First-principles data

| compound | space group | case | theory | remark | result |
|---|---|---|---|---|---|
| rutile SnO2 | - | Cu(i) defect | r²SCAN with HSE06 band edges | - | Ec − ε(3+/2+) 2.54 eV; ε(2+/+) − Ev 2.19 eV; Ec − ε(2+/+) 0.65 eV; donor ionization energy (+/0) 0.02 eV |
| tetragonal BaTiO3 | - | Na(i) defect | r²SCAN with HSE06 band edges | By its imaginary polar vibration the perfect crystal would distort at 0 K, and these numbers are for the undistorted form | donor ionization energy (+/0) 0.00 eV |
| rhombohedral Li7TaO6 | R3 | Ni(Li) defect, 9b site (0.02, 0.73, 0.56) | r²SCAN with HSE06 band edges | - | Ec − ε(3+/2+) 5.84 eV; ε(2+/+) − Ev 1.26 eV; Ec − ε(2+/+) 4.84 eV; ε(+/0) − Ev 3.26 eV; donor ionization energy (+/0) 2.83 eV |